Formula	Symmetry	Theory	Remark	Result
MnFe2Co8Ni	Cmm2	DFT-PBEsol	doubtful	volume of the conventional unit cell 251.4 Å³; number of atoms in the cell 24; volume per atom 10.47 Å³
FeSi₂₂O₄₄(PO₄)	P1, #1	PBE0	-	cell volume 947.5 Å³; number of formula units Z 1
CdZn₄O₅	P2₁, #4	DFT-r2SCAN	-	unit cell volume 251.4 Å³; number of formula units Z 2; volume per atom 12.57 Å³
Ge3VO8	Pmmm	DFT-r2SCAN	-	conventional cell volume 113.0 Å³; number of atoms in the cell 12
BTaC2	P3m1	DFT-r2SCAN	-	volume of the unit cell 83.36 Å³; number of formula units Z 2
Hf₂TiNbN₄	Pmmm, #47	DFT-PBEsol	-	volume of the conventional unit cell 85.52 Å³; number of formula units Z 1; volume per atom 10.69 Å³
HoLuS2	R-3m	DFT-PBE	-	unit cell volume (hexagonal axes, Z = 3) 241.1 Å³
Ba2CaMgN8	C2	DFT-r2SCAN	-	unit-cell volume (Z = 2) 382.8 Å³
Al₃BC	P6₃/mmc, #194	r²SCAN+rVV10	-	cell volume V (10 atoms) 120.4 Å³
L12 TiPt3	Pm-3m	EAM (force field)	-	unit cell volume 61.96 Å³; number of atoms in the cell 4
Be₂ZrN₂	P6₃/mmc, #194	r²SCAN+rVV10	-	unit cell volume 85.80 Å³; number of atoms in the cell 10
ScIr₂In	P4/mmm, #123	DFT-PBEsol	-	volume of the unit cell (Z = 1) 64.87 Å³
Y₂Ga₃Si₂	C2/m, #12	DFT-r2SCAN	-	unit cell volume (14 atoms) 268.2 Å³
MgCdHf₂N₄	R3m, #160	r²SCAN+rVV10	-	volume of the conventional unit cell (hexagonal axes, 24 atoms) 301.2 Å³
Na₂ScGaBr₆	R3, #146	r²SCAN+rVV10	-	unit cell volume (hexagonal axes) 886.5 Å³; number of atoms in the cell 30
Ca2Pd3Zn	R-3m	DFT-r2SCAN	-	unit cell volume (hexagonal axes, Z = 3) 335.7 Å³
CrSnF₇	P2₁, #4	r²SCAN+U+rVV10	-	unit cell volume (Z = 2) 214.9 Å³
chalcopyrite CuAlTe₂	-	DFT-r2SCAN	-	unit cell volume (Z = 4) 437.6 Å³
ilmenite-type MgSnO3	R-3	DFT-r2SCAN	-	unit cell volume (hexagonal axes) 338.7 Å³; number of formula units Z 6
BiSb₃Se₃Te₃	R3m, #160	PBE+D3(BJ)	-	cell volume (hexagonal axes, 30 atoms) 876.1 Å³
Cs₂Ba(O₂)₂	Fddd, #70	DFT-r2SCAN	-	cell volume V 1436 Å³; number of atoms in the cell 56
MgSnN₂	P3m1, #156	PET-OMat-S (machine-learned potential)	-	volume of the unit cell (4 atoms) 57.84 Å³
Ba₂Pt₂Au	C2/c, #15	DFT-r2SCAN	-	cell volume 520.0 Å³; number of atoms in the cell 20
Sc₇Ti	P6̄m2, #187	PET-OMAD-S (machine-learned potential)	-	unit-cell volume 180.4 Å³; number of atoms in the cell 8
cubic TaN	-	MS2	-	unit cell volume (8 atoms) 84.33 Å³
hcp Zn	P6₃/mmc, #194	revPBE+D3	-	cell volume V 27.62 Å³; number of atoms in the cell 2; volume per atom 13.81 Å³
CsRbSnBrI₅	Imm2, #44	PET-OMAD-S (machine-learned potential)	-	unit cell volume 740.7 Å³; number of formula units Z 2
Cu2ZnGa2Se4S	Cm	DFT-PBEsol	-	conventional cell volume (Z = 2) 420.9 Å³; volume per atom 21.05 Å³
Ta₅Pt	Cmmm, #65	PET-OMat-S (machine-learned potential)	-	unit cell volume (Z = 2) 212.0 Å³; volume per atom 17.67 Å³
W₄B₃	C2/m, #12	DFT-r2SCAN	-	unit cell volume 160.9 Å³; number of atoms in the cell 14; volume per atom 11.49 Å³
Ti3ZnN	R-3m	DFT-r2SCAN	-	unit-cell volume (hexagonal axes, Z = 3) 204.7 Å³
TaWSi₄	P1̄, #2	DFT (LDA)	-	volume of the unit cell (6 atoms) 81.73 Å³